Calculated properties

formula	space group	theory	ΔE$_{hull}$ [meV/atom]	cohesive energy of the solid [eV per atom]	D(E$_F$) [per eV per atom]	bare Sommerfeld coefficient [mJ/(mol K²)]	crystal density [g/cm3]
Na3CoCr3Se8	R-3m	DFT (r2SCAN)	47	3.48	0.27	9.6	4.75
lanthanum copper nitride (La$_4$CuN)	Pmmn, No. 59	DFT (r2SCAN)	83	4.57	0.88	12.42	5.90